First-principles data

Compound	Symmetry	System	Functional	Remark	Result
farringtonite Mg₃(PO₄)₂	-	hole carriers	HSE06 + spin-orbit coupling	The holes are so heavy that they may hop rather than move in bands, which the calculation assumes	highest power factor over relaxation time (300 K) 14 ×10¹⁰ W/(m K² s); highest power factor over relaxation time (600 K) 18 ×10¹⁰ W/(m K² s); highest power factor over relaxation time (900 K) 16 ×10¹⁰ W/(m K² s)
trigonal BaTiTeO₆	No. 149	electron carriers	r²SCAN + spin-orbit coupling	-	highest power factor over relaxation time (300 K) 5.7 ×10¹⁰ W/(m K² s); highest power factor over relaxation time (600 K) 14 ×10¹⁰ W/(m K² s); highest power factor over relaxation time (900 K) 21 ×10¹⁰ W/(m K² s)
tetragonal ordered CuIn₀.₅Al₀.₅Se₂	No. 82	hole carriers	r²SCAN + spin-orbit coupling	The undoped crystal's own electrons and holes change the coefficient by 10 μV/K or more up to 10¹⁸ per cm³ at 600 K and up to 10¹⁹ at 900 K, and the second set's often at heavier doping and lower temperature too. Those values, of which some even have their sign reversed, hang on the gap, and on giving electrons and holes the same relaxation time. r2SCAN usually makes a gap too narrow. HSE06 gives these bands a gap of 1.42 eV	highest power factor over relaxation time (with a coefficient of at least 100 microvolt per K, 300 K) 17 ×10¹⁰ W/(m K² s)
monoclinic AsTeSe	No. 12	electron carriers	r²SCAN + spin-orbit coupling	The undoped crystal's own electrons and holes change the coefficient by 10 μV/K or more up to 10¹⁸ per cm³ at 300 K, up to 10¹⁹ at 600 K and up to 10²⁰ at 900 K, and the second set's often at heavier doping and lower temperature too. Those values, of which some even have their sign reversed, hang on the gap, and on giving electrons and holes the same relaxation time. r2SCAN usually makes a gap too narrow. HSE06 gives these bands a gap of 0.43 eV	highest power factor over relaxation time (300 K) 16 ×10¹⁰ W/(m K² s); highest power factor over relaxation time (600 K) 51 ×10¹⁰ W/(m K² s); highest power factor over relaxation time (900 K) 90 ×10¹⁰ W/(m K² s)
orthorhombic Ca₃GaAs₃	No. 62	hole carriers	HSE06 + spin-orbit coupling	-	highest power factor over relaxation time (300 K) 3.8 ×10¹⁰ W/(m K² s); highest power factor over relaxation time (600 K) 10 ×10¹⁰ W/(m K² s); highest power factor over relaxation time (900 K) 16 ×10¹⁰ W/(m K² s)
monoclinic K₂NaBP₂	No. 12	hole carriers	r²SCAN + spin-orbit coupling	-	highest power factor over relaxation time (300 K) 8.7 ×10¹⁰ W/(m K² s); highest power factor over relaxation time (600 K) 15 ×10¹⁰ W/(m K² s); highest power factor over relaxation time (900 K) 20 ×10¹⁰ W/(m K² s)
tetragonal ZnAl₂Se₄	No. 82	hole carriers	HSE06 + spin-orbit coupling	-	highest power factor over relaxation time (300 K) 15 ×10¹⁰ W/(m K² s); highest power factor over relaxation time (600 K) 40 ×10¹⁰ W/(m K² s); highest power factor over relaxation time (900 K) 55 ×10¹⁰ W/(m K² s)
trigonal La₂TeS₂	No. 164	hole carriers	r²SCAN + spin-orbit coupling	-	highest power factor over relaxation time (300 K) 7.3 ×10¹⁰ W/(m K² s); highest power factor over relaxation time (600 K) 22 ×10¹⁰ W/(m K² s); highest power factor over relaxation time (900 K) 38 ×10¹⁰ W/(m K² s)
orthorhombic CaYCuSeS₂	No. 63	hole carriers	r²SCAN + spin-orbit coupling	-	highest power factor over relaxation time (300 K) 13 ×10¹⁰ W/(m K² s); highest power factor over relaxation time (600 K) 28 ×10¹⁰ W/(m K² s); highest power factor over relaxation time (900 K) 37 ×10¹⁰ W/(m K² s)
Ag2GeF6	P21/c	holes	HSE06 + spin-orbit coupling	The holes are so heavy that they may hop rather than move in bands, which the calculation assumes	highest power factor over relaxation time (300 K) 6.8 ×10¹⁰ W/(m K² s); highest power factor over relaxation time (600 K) 5.5 ×10¹⁰ W/(m K² s); highest power factor over relaxation time (900 K) 4.6 ×10¹⁰ W/(m K² s)
triclinic CaAg₄F₆	No. 1	electron carriers	r²SCAN + spin-orbit coupling	The undoped crystal's own electrons and holes change the coefficient by 10 μV/K or more up to 10¹⁸ per cm³ at 900 K, and the second set's often at heavier doping and lower temperature too. Those values hang on the gap, and on giving electrons and holes the same relaxation time. r2SCAN usually makes a gap too narrow. HSE06 gives these bands a gap of 2.35 eV	highest power factor over relaxation time (300 K) 3.2 ×10¹⁰ W/(m K² s); highest power factor over relaxation time (600 K) 8.7 ×10¹⁰ W/(m K² s); highest power factor over relaxation time (900 K) 16 ×10¹⁰ W/(m K² s)
monoclinic Cu₂CdGeSe₄	No. 7	electron carriers	r²SCAN + spin-orbit coupling	The undoped crystal's own electrons and holes change the coefficient by 10 μV/K or more up to 10¹⁸ per cm³ at 600 K and up to 10¹⁹ at 900 K, and the second set's often at heavier doping and lower temperature too. Those values hang on the gap, and on giving electrons and holes the same relaxation time. r2SCAN usually makes a gap too narrow. HSE06 gives these bands a gap of 0.85 eV	highest power factor over relaxation time (with a coefficient of at least 100 microvolt per K, 300 K) 0.76 ×10¹⁰ W/(m K² s); highest power factor over relaxation time (with a coefficient of at least 100 microvolt per K, 600 K) 2.4 ×10¹⁰ W/(m K² s)